Computed values

At the r²SCAN+rVV10 with HSE06 band edges level, Cr replacing Cd in wurtzite CdTe [P63mc] shows a number of unpaired electrons (q = +1) of 3, a number of unpaired electrons (q = 0) of 4 and a number of unpaired electrons (q = -1) of 5.

At the r2SCAN meta-GGA level, Am7O12 [R-3] shows a formation enthalpy of -3.21 eV atom⁻¹.

At the r2SCAN meta-GGA level, ZnIr4B3 (001) [Pmmm] (top layer half a layer of Zn, then Ir, B and Ir) shows a surface energy of 1.54 J/m2.

At the DFT-LDA level, Ge replacing As in Cu3AsS2Se2 [Fmm2] (substituted fraction x = 1/4) (remark: doubtful: it includes the strain energy of another functional's geometry) shows a substitutional energy of -1.14 eV.

According to r2SCAN meta-GGA, NbYLa [P4/nmm] has a real part ε1 of the complex permittivity for 633 nm light of -5.0 and an imaginary dielectric function ε2(633 nm) of 22.

According to r2SCAN meta-GGA, ordered YZn0.5Mg0.5 [P4/mmm] has a density of 4.422 g/cc, a mean NN distance of 3.145 angstrom, an a of 3.638 angstrom, a cell parameter along the c axis of 7.588 angstrom and an average nearest-neighbor distance around Mg (CN = 8) of 3.310 angstrom.

According to r2SCAN meta-GGA, Nb3CuSe6 [P63/mcm] has a Cu 3d partial density of states at the Fermi level per eV per Cu atom of 0.51, a Nb 4d partial density of states at the Fermi level per eV per Nb atom of 1.45 and a Se 4p partial density of states at the Fermi level per eV per Se atom of 0.23.

At the r2SCAN meta-GGA level, NiPtGe2 [P21/m] shows a density of 11.11 g/cc, a signed distance to the hull of all other phases (positive above) of -11 meV/atom, a cohesive energy per atom of 4.90 eV atom⁻¹ and a D(EF) of 0.38 per eV per atom.

According to r2SCAN meta-GGA, Fe2BaSb4O14 [C2/c] has a largest single-site spin moment (m_max) of 4.094 μ_B.

According to PET-OMAD-S (machine-learned potential), MoTaTi4Zr2Ge4 [I4mm] has a polycrystalline shear modulus in the Voigt-Reuss-Hill approximation of 52.22 GPa, a Young's modulus (Voigt–Reuss–Hill average) of 139.9 GPa, an elastic modulus C11 of 270.1 GPa, an elastic modulus C12 of 54.60 GPa, an elastic modulus C13 of 97.15 GPa and an elastic modulus C33 of 278.2 GPa.

According to r²SCAN+rVV10, a-(SiO2)0.773(Al2O3)0.227 (remark: a learned potential made the glass) has a density of 2.356 g/cc, a Young's modulus E of 79.942 GPa, a cation coordination number (mean) of 4.079, a mean bond length of 1.681 angstrom and an energy of formation of -3.004 eV atom⁻¹.

According to r2SCAN meta-GGA, CdAg4Si2S7 [Cc] has an incompressibility of 52 GPa.

At the r2SCAN meta-GGA level, Nb3Sc2Ge3 [Amm2] shows a formation enthalpy of -0.70 eV atom⁻¹.

At the r2SCAN meta-GGA level, Hf2NaK3O6 [C2/m] shows a formation enthalpy of -2.78 eV atom⁻¹.

According to r²SCAN+U, Cr3Sr5O12Cl [P63] has an average chromium spin moment with its induced spin polarisation included of 1 μ_B.

According to r²SCAN+U+rVV10, MnRb4Br7 [C2/m] has an electron effective mass of 7.60 mₑ.

According to r²SCAN+rVV10, HgAg2GeTeS3 [Cm] has a V/N of 24.4 Å3/atom.

At the r2SCAN meta-GGA level, BiFe2Zr5 [I4/mcm] shows a Bi 6p orbital occupancy per atom of 3.7 and an occupied Bi 6p band centre relative to EF of -3.49 eV.

According to r²SCAN with HSE06 band edges, an Y vacancy in Gd2S3-type Y2O3 (Wyck. 4c, x/a = 0.18, y/b = 0.25, z/c = 0.2) (remark: further charges may be stable) has an ε(+/2-) − Ev of 0.87 eV, an Ec − ε(+/2-) of 3.41 eV, an ε(2-/3-) − Ev of 1.18 eV and an Ec − ε(2-/3-) of 3.10 eV.

At the r²SCAN+U level, Mn2GeO6 [P42/mnm] shows a density of 5.53 g/cc and a signed distance to the hull of all other phases (positive above) of 1 meV/atom.

According to r²SCAN with HSE06 band edges, Si on N's site in Ba2CaC6O6N6 [R-3] has a zero-phonon line for hole capture in charge state -1 of 3.35 eV, a lattice reorganization energy λ (h⁺ capture, initial q = -1) of 0.71 eV, an average phonon energy ⟨ħω⟩ for hole trapping at a defect of charge -1 of 103 meV, a classical energy barrier for hole capture by multiphonon emission at charge -1 of 2.45 eV, an emission peak energy for radiative hole capture in charge state -1 of 2.64 eV and an emission linewidth at 300 K for hole capture by the -1 charge state of 0.65 eV.

At the r²SCAN+U level, Ni2Se3O8 [C2/c] shows a formation energy relative to the convex hull of 20 meV/atom and a density of 4.41 g/cc.

At the r²SCAN+U level, the (100) surface of Cu2NiMn3O8 [P4332] (on: cation) shows a CO adsorption energy at a metal or metalloid cation site of -1.03 eV, a H2O adsorption energy at a metal or metalloid cation site of -0.71 eV and a relative energy of adsorption ΔEad(CO) − ΔEad(H2O) at a surface metal or metalloid ion of -0.33 eV.

According to r²SCAN+rVV10, BiAu2Sb [R-3m] has a closest Au–Sb contact distance of 2.82 angstrom and a closest Au–Bi contact distance of 2.94 angstrom.

According to r²SCAN+rVV10, Rb2HfBr4F2 [C2/m] has a me*[010] of 0.77 mₑ and an electron effective mass along an axis tilted 19 degrees from [10−1] of 4.8 mₑ.

At the r²SCAN+rVV10 level, Ba3As2O [Pbam] shows a one-dimensional rms displacement of Ba atoms at 298 K of 0.112 angstrom, a one-dimensional rms displacement of As atoms at 298 K of 0.118 angstrom and a one-dimensional rms displacement of O atoms at 298 K of 0.129 angstrom.

At the ensemble Monte Carlo (on r²SCAN's valleys corrected by HSE06) level, CuNa2As [Cmcm] (remark: with imaginary phonons left out) shows an electron ⟨v⟩ over the first 50 nm travelled at F = 100 kV/cm of 1.92 10⁷ cm/s and an electron vd (100 kV/cm) of 0.86 10⁷ cm/s.

According to r²SCAN+rVV10, Cs2YUSe4 [P2/m] has a Vzz(Y) of 1.57 ×10²¹ V/m² and an yttrium electric field gradient (EFG) asymmetry parameter of 0.08.

At the r2SCAN meta-GGA level, FeYbGe [C2/m] shows an average QTAIM charge of Yb of 1.34 e, an average QTAIM charge of Fe of -0.25 e and an average QTAIM charge of Ge of -1.09 e.

According to r²SCAN+rVV10 with HSE06 band edges, P-4m2 AlInAs2(112) [zincblende (110)] on I-42d CuAlTe2(110), fit 2 (remark: not checked against measurements) has a barrier height for holes going from AlInAs2 to CuAlTe2 of -0.16 eV and a barrier height for electrons going from CuAlTe2 to AlInAs2 of -0.88 eV.

At the r²SCAN+U+rVV10 level, Fe2BiSi2O9 [P1] shows a saturation magnetization of 0.067 T.

At the r2SCAN meta-GGA level, HoCuAs2 [P4/nmm] shows a Ho 5d orbital occupancy per atom of 2.2, a Cu 3d orbital occupancy per atom of 9.7, an occupied Cu 3d band centre relative to EF of -3.04 eV, an As 4s orbital occupancy per atom of 1.6, an occupied As 4s band centre relative to EF of -11.12 eV and an As 4p orbital occupancy per atom of 3.7.